DFT results

compound, space group, method, remark, result
orthorhombic InVO4, #63, r²SCAN, -, phonon cutoff frequency 1008 1/cm; maximum ω_LO(Γ) 1008 1/cm; average phonon wavenumber 394 1/cm; first-moment Debye temperature 757 K; widest phononic band gap 150 1/cm; zero-point energy 73.3 meV atom⁻¹
triclinic Bi2CuF12, #2, r2SCAN+rVV10, -, phonon cutoff frequency 613 1/cm; maximum ω_LO(Γ) 613 1/cm; average phonon wavenumber 267 1/cm; first-moment Debye temperature 513 K; widest phononic band gap 43 1/cm; zero-point energy 49.7 meV atom⁻¹
Ti5Al2C3, R-3m, r²SCAN, -, "phonon cutoff frequency 712 1/cm; average phonon wavenumber 374 1/cm; first-moment Debye temperature 717 K; widest phononic band gap 142 1/cm; zero-point energy 69.5 meV atom⁻¹; constant-volume specific heat (Cv, 298 K) 0.572 kJ/(kg K)"
monoclinic K4(CO3)2·3H2O, #15, r2SCAN+rVV10, -, phonon cutoff frequency 3391 1/cm; maximum ω_LO(Γ) 3391 1/cm; average phonon wavenumber 789 1/cm; first-moment Debye temperature 1513 K; widest phononic band gap 1419 1/cm; zero-point energy 146.7 meV atom⁻¹
Ba4RhSbO8, Cmmm, r²SCAN, -, "phonon cutoff frequency 740 1/cm; average phonon wavenumber 272 1/cm; first-moment Debye temperature 521 K; widest phononic band gap 8 1/cm; zero-point energy 50.5 meV atom⁻¹; constant-volume specific heat (Cv, 298 K) 0.327 kJ/(kg K)"
orthorhombic Cs2NaScP2, #72, r2SCAN+rVV10, -, phonon cutoff frequency 350 1/cm; maximum ω_LO(Γ) 350 1/cm; average phonon wavenumber 153 1/cm; first-moment Debye temperature 293 K; widest phononic band gap 13 1/cm; zero-point energy 28.4 meV atom⁻¹
monoclinic Zn3MnF8, #8, r2SCAN+U, -, phonon cutoff frequency 621 1/cm; maximum ω_LO(Γ) 620 1/cm; average phonon wavenumber 244 1/cm; first-moment Debye temperature 468 K; widest phononic band gap 48 1/cm; zero-point energy 45.4 meV atom⁻¹
BaAg2SnSe3S, P1, r2SCAN+rVV10, -, phonon cutoff frequency 351 1/cm; maximum ω_LO(Γ) 351 1/cm; average phonon wavenumber 123 1/cm; first-moment Debye temperature 237 K; widest phononic band gap 83 1/cm; zero-point energy 22.9 meV atom⁻¹
Fe2(SeO4)3, R-3, r2SCAN+U, -, phonon cutoff frequency 986 1/cm; maximum ω_LO(Γ) 982 1/cm; average phonon wavenumber 403 1/cm; first-moment Debye temperature 773 K; widest phononic band gap 337 1/cm; zero-point energy 75.0 meV atom⁻¹
tetragonal Ag2ZnSiO4, #82, r²SCAN, -, phonon cutoff frequency 947 1/cm; maximum ω_LO(Γ) 947 1/cm; average phonon wavenumber 344 1/cm; first-moment Debye temperature 661 K; widest phononic band gap 293 1/cm; zero-point energy 64.0 meV atom⁻¹
rhombohedral Ca2Zr7O16, #148, r²SCAN, -, "phonon cutoff frequency 788 1/cm; average phonon wavenumber 356 1/cm; first-moment Debye temperature 683 K; widest phononic band gap 28 1/cm; zero-point energy 66.2 meV atom⁻¹; constant-volume specific heat (Cv, 298 K) 0.492 kJ/(kg K)"
SrB2S4, P21/c, r²SCAN, -, phonon cutoff frequency 790 1/cm; maximum ω_LO(Γ) 790 1/cm; average phonon wavenumber 348 1/cm; first-moment Debye temperature 667 K; widest phononic band gap 81 1/cm; zero-point energy 64.6 meV atom⁻¹
NiMnTi2O6, R3, r2SCAN+U, -, phonon cutoff frequency 747 1/cm; maximum ω_LO(Γ) 743 1/cm; average phonon wavenumber 369 1/cm; first-moment Debye temperature 708 K; widest phononic band gap 0 1/cm; zero-point energy 68.6 meV atom⁻¹
α-SmB3O6, -, r²SCAN, -, phonon cutoff frequency 1577 1/cm; maximum ω_LO(Γ) 1577 1/cm; average phonon wavenumber 606 1/cm; first-moment Debye temperature 1162 K; widest phononic band gap 38 1/cm; zero-point energy 112.6 meV atom⁻¹
orthorhombic LuVO3, #62, r2SCAN+U, -, phonon cutoff frequency 668 1/cm; maximum ω_LO(Γ) 667 1/cm; average phonon wavenumber 355 1/cm; first-moment Debye temperature 682 K; widest phononic band gap 45 1/cm; zero-point energy 66.1 meV atom⁻¹
hexagonal BaCa2Y6O12, #174, r²SCAN, -, phonon cutoff frequency 635 1/cm; maximum ω_LO(Γ) 633 1/cm; average phonon wavenumber 291 1/cm; first-moment Debye temperature 558 K; widest phononic band gap 35 1/cm; zero-point energy 54.1 meV atom⁻¹
rhombohedral BiSbTe2S, #160, r2SCAN+rVV10, -, phonon cutoff frequency 233 1/cm; maximum ω_LO(Γ) 229 1/cm; average phonon wavenumber 104 1/cm; first-moment Debye temperature 199 K; widest phononic band gap 0 1/cm; zero-point energy 19.3 meV atom⁻¹
cubic ordered Mg0.75Hg0.25S, #215, r²SCAN, -, phonon cutoff frequency 406 1/cm; maximum ω_LO(Γ) 406 1/cm; average phonon wavenumber 223 1/cm; first-moment Debye temperature 428 K; widest phononic band gap 19 1/cm; zero-point energy 41.5 meV atom⁻¹
β-CuAlCl4, -, r2SCAN+rVV10, -, "phonon cutoff frequency 522 1/cm; average phonon wavenumber 199 1/cm; first-moment Debye temperature 381 K; widest phononic band gap 122 1/cm; zero-point energy 37.0 meV atom⁻¹; constant-volume specific heat (Cv, 298 K) 0.579 kJ/(kg K)"
cubic SrRuO3, Pm-3m, r²SCAN, "has imaginary modes; may be too low, without LO-TO splitting", phonon cutoff frequency 708 1/cm
rhombohedral ordered Hg0.5Cd0.5Se0.5S0.5, #160, r2SCAN+rVV10, "may be too low, without LO-TO splitting", phonon cutoff frequency 280 1/cm
YPt4In4, P63/mmc, r²SCAN, -, "phonon cutoff frequency 189 1/cm; average phonon wavenumber 113 1/cm; first-moment Debye temperature 217 K; widest phononic band gap 0 1/cm; zero-point energy 21.0 meV atom⁻¹; constant-volume specific heat (Cv, 298 K) 0.164 kJ/(kg K)"
Ba2ZnHfS5, Cmc21, r2SCAN+rVV10, -, phonon cutoff frequency 353 1/cm; maximum ω_LO(Γ) 352 1/cm; average phonon wavenumber 177 1/cm; first-moment Debye temperature 339 K; widest phononic band gap 0 1/cm; zero-point energy 32.9 meV atom⁻¹
triclinic In2CrTiF8, #2, r2SCAN+U+rVV10, -, phonon cutoff frequency 629 1/cm; maximum ω_LO(Γ) 627 1/cm; average phonon wavenumber 251 1/cm; first-moment Debye temperature 482 K; widest phononic band gap 0 1/cm; zero-point energy 46.7 meV atom⁻¹
trigonal PbAlIO6, #149, r²SCAN, -, phonon cutoff frequency 769 1/cm; maximum ω_LO(Γ) 767 1/cm; average phonon wavenumber 397 1/cm; first-moment Debye temperature 761 K; widest phononic band gap 15 1/cm; zero-point energy 73.7 meV atom⁻¹
tetragonal MgZrN2, #141, r²SCAN, -, phonon cutoff frequency 731 1/cm; maximum ω_LO(Γ) 717 1/cm; average phonon wavenumber 366 1/cm; first-moment Debye temperature 702 K; widest phononic band gap 0 1/cm; zero-point energy 68.1 meV atom⁻¹
tetragonal Zr2FePtSb2, #122, r²SCAN, -, phonon cutoff frequency 290 1/cm; maximum ω_LO(Γ) 289 1/cm; average phonon wavenumber 168 1/cm; first-moment Debye temperature 323 K; widest phononic band gap 0 1/cm; zero-point energy 31.3 meV atom⁻¹
SrCaZnP2, Cmc21, r²SCAN, -, phonon cutoff frequency 349 1/cm; maximum ω_LO(Γ) 349 1/cm; average phonon wavenumber 179 1/cm; first-moment Debye temperature 343 K; widest phononic band gap 0 1/cm; zero-point energy 33.2 meV atom⁻¹
orthorhombic Ca2MgSe3, #71, r²SCAN, -, phonon cutoff frequency 285 1/cm; maximum ω_LO(Γ) 285 1/cm; average phonon wavenumber 152 1/cm; first-moment Debye temperature 292 K; widest phononic band gap 0 1/cm; zero-point energy 28.3 meV atom⁻¹
rhombohedral Mg3In2Se6, #146, r2SCAN+rVV10, -, phonon cutoff frequency 348 1/cm; maximum ω_LO(Γ) 341 1/cm; average phonon wavenumber 166 1/cm; first-moment Debye temperature 318 K; widest phononic band gap 32 1/cm; zero-point energy 30.8 meV atom⁻¹
trigonal Li3AmSb2, #164, r²SCAN, -, "phonon cutoff frequency 383 1/cm; average phonon wavenumber 189 1/cm; first-moment Debye temperature 363 K; widest phononic band gap 73 1/cm; zero-point energy 35.2 meV atom⁻¹; constant-volume specific heat (Cv, 298 K) 0.270 kJ/(kg K)"
AlCrO3, R-3, r2SCAN+U, -, phonon cutoff frequency 801 1/cm; maximum ω_LO(Γ) 788 1/cm; average phonon wavenumber 463 1/cm; first-moment Debye temperature 887 K; widest phononic band gap 0 1/cm; zero-point energy 86.0 meV atom⁻¹